First-principles data

Compound	Space group	Theory	Theoretical least direct gap [eV]	Density [g/cm³]	Energy above competing phases [meV/atom]
scheelite-type NaYMo2O8	I-4	HSE06	4.84	4.70	17